orthorhombic TiOCl (space group Pmmn) was studied in vdW-DF2, where its site-resolved spin magnetic moment of Ti equals 0.64 μB. tetragonal Ti2Na2Sb2O (space group I4/mmm) was studied in LAK, where its site-resolved spin magnetic moment of Ti equals 0.57 μB.